Computed values

## InSbS3 [Pnma], (101)-oriented surface, Sb termination above S and S, from the bulk band edges
DFT-HSE06 results
surface electron affinity (EA): 3.15 eV

## rubidium lithium tin sulfide (RbLiSnS2) [C2/m]
DFT-HSE06 results
calculated VBM–CBM gap: 2.06 eV

## indium bismuth selenide (In2BiSe) [Cmmm]
PET-OMat-S (machine-learned potential) results
volume per atom: 29.1 Å^3/atom

## Nd6O7Se2 [P-3m1]
DFT-r2SCAN results
remark: 4f moments left out
net magnetic moment μ: 0.00 μB per atom

## yttrium magnesium telluride (Y4MgTe5) [I4/m]
r²SCAN+rVV10 results
unscreened Drude ħω_p: 3.58 eV
lowest bare plasma energy over all polarisations: 3.01 eV
lowest-energy plasmon: 2.07 eV
optical transparency window width ΔE above the plasmon: 0.00 eV
−Re(ε)/Im(ε) at a wavelength of 633 nm: 0.31
solar energy absorption of an opaque layer: 51 %

## LiSbS2 [R-3], (10-11)-oriented surface, Sb termination above S
DFT-r2SCAN results
calculated surface band gap: 1.56 eV

## intermetallic Y3RhAg2 [Cmmm]
DFT-r2SCAN results
unscreened plasma frequency: 4.49 eV
rms electron group velocity at E_F: 5.19 ×10⁵ m/s
resistivity–mean free path product (ρλ): 13.3 ×10⁻¹⁶ Ω m²
lowest plasma frequency ω_p: 4.21 eV
largest intraband plasma frequency: 4.67 eV
product of bulk resistivity and mean free path (ρ_0λ) along the optimal axis: 12.4 ×10⁻¹⁶ Ω m²

## P-4m2 InGaP2(112) [zincblende (110)] on Fm-3m MgS(100), fit 2
r²SCAN+rVV10 results
interface separation energy: 0.301 J/m²
shortest nearest-neighbor distance across the interface: 2.54 angstrom
interface dipole potential: 0.567 eV